{"compound": "Fe2Zn", "space_group": "I41/amd", "method": "r²SCAN", "net magnetization [T]": 1.65, "spin polarization at E_F [%]": -37}
{"compound": "Ba5As2", "space_group": "C2/c", "method": "r²SCAN+rVV10", "net magnetization [T]": 0.079, "spin polarization at E_F [%]": 86}
{"compound": "monoclinic Ti4NbCo", "space_group": "C2/m", "method": "r²SCAN", "net magnetization [T]": 0.044, "spin polarization at E_F [%]": 5}
{"compound": "trigonal Ba2Fe11Ge2O22", "space_group": "P-3m1", "method": "r²SCAN+U", "net magnetization [T]": 0.38, "spin polarization at E_F [%]": -100}